orthorhombic Zn9Co4Y11 in No. 65 by r²SCAN -> states at the Fermi level 0.56 per eV per atom
monoclinic AlGa2Mg6LiTe9 in No. 8, gap: HSE06, wavelength: 589, thickness: 500 by r2SCAN+rVV10 with independent particles and HSE06's gap, where absorption reaches 1 per μm -> photon energy at which absorption reaches 1 per μm 1.21 eV
tetragonal BeRh5Mg2B2 in No. 127 by r2SCAN+SOC (remark: The undoped crystal's own electrons and holes change the coefficient by 10 μV/K or more up to 10²¹ per cm³ at 300 K, up to 10²¹ at 600 K and up to 10²¹ at 900 K, and the second set's often at heavier doping and lower temperature too. Those values hang on the overlap, and on giving electrons and holes the same relaxation time. r2SCAN can close a real gap) -> undoped Seebeck coefficient (a, 300 K) -9 μV/K, undoped Seebeck coefficient (a, 600 K) -13 μV/K, undoped Seebeck coefficient (a, 900 K) -12 μV/K, undoped Seebeck coefficient (c, 300 K) 6 μV/K, undoped Seebeck coefficient (c, 600 K) 11 μV/K, undoped Seebeck coefficient (c, 900 K) 16 μV/K
CsHoS2 in P63/mmc by r2SCAN+rVV10 -> electrons per atom (filled shells, Cs 5p) 5.9, band centre from the valence band top (filled shells, Cs 5p) -7.97 eV, electrons per atom (filled shells, Ho 5d) 1.8, electrons per atom (filled shells, S 3p) 4.9, band centre from the valence band top (filled shells, S 3p) -1.39 eV